TcTi2 (P4/mmm) by r2SCAN meta-GGA -> net magnetization 0.00 μB/atom